First-principles data

With DFT (PBEsol), we obtain for SrMgSn2O6 in R3 a cell volume V (hexagonal axes) of 381.7 Å³ and a number of atoms in the cell of 30.